NaInGa$_{2}$I$_{4}$ (P2/m) / r²SCAN+rVV10 / conduction-band effective mass 0.29 m0
BaNd$_{2}$PtO$_{5}$ (P4/mbm) / r²SCAN / conduction-band effective mass 0.74 m0
YIrH6 (R-3m) / revTPSS / conduction-band effective mass 0.62 m0
GdMnCl6 (C2) / r²SCAN+U+rVV10 / conduction-band effective mass 3.20 m0
Cs$_{2}$SrV$_{4}$O$_{12}$ (P4/mmm) / r²SCAN / conduction-band effective mass 3.30 m0
RhBiSe (P213) / PBEsol (remark: doubtful: the gap is so narrow that the bands may be inverted) / conduction-band effective mass 0.34 m0
ordered Hg$_{0.5}$Cd$_{0.5}$S (Cm) / r²SCAN / conduction-band effective mass 0.07 m0
Ag2CoAlF7 (P-1) / r²SCAN+U / conduction-band effective mass 0.57 m0
SiCl4 (I-43m) / rVV10 / conduction-band effective mass 0.70 m0
Fr$_{2}$(O$_{2}$)F$_{6}$ (P1) / r²SCAN / conduction-band effective mass 9.40 m0
C$_{4}$H$_{4}$N$_{2}$ (P2$_{1}$/c) / r²SCAN+rVV10 / conduction-band effective mass 6.10 m0
β-RbCuC$_{2}$ / r²SCAN+D3(BJ) / conduction-band effective mass 0.47 m0
Na$_{2}$LuScSeS$_{3}$ (Pm) / PBEsol (remark: doubtful) / conduction-band effective mass 0.60 m0
RbBr·H$_{2}$O (Pmma) / r²SCAN+rVV10 / conduction-band effective mass 0.45 m0
MgAg$_{2}$C$_{2}$O$_{6}$ (P$\bar{3}$) / SCAN / conduction-band effective mass 0.64 m0
SbTeBr (P3m1) / r²SCAN+rVV10 / conduction-band effective mass 0.21 m0
Ca$_{3}$NpN$_{4}$ (I4/mmm) / r²SCAN / conduction-band effective mass 4.40 m0
Ba$_{3}$Hf$_{2}$Se$_{7}$ (I4/mmm) / r²SCAN+rVV10 / conduction-band effective mass 0.25 m0
C13H14N2O2 (P-1) / r²SCAN+rVV10 / conduction-band effective mass 3.30 m0
LiCaPuF8 (C2) / r²SCAN / conduction-band effective mass 42.00 m0
NaCeSn$_{2}$Br$_{8}$ (P2/m) / r²SCAN+U / conduction-band effective mass 34.00 m0
Sr$_{2}$ThS$_{4}$ (Pbam) / r²SCAN+rVV10 / conduction-band effective mass 0.86 m0
Cd$_{2}$TeSO$_{8}$ (P$\bar{4}$m2) / PBEsol / conduction-band effective mass 0.46 m0
CsSmCdTe3 (Cmcm) / HSE06 with spin-orbit coupling where it matters, over all directions (remark: without spin-orbit coupling) / conduction-band effective mass 0.55 m0